Computed values

formula	space group	functional	total magnetic moment per formula unit [μB]
IrNiC	Fdd2, #43	GGA-PBE	0.00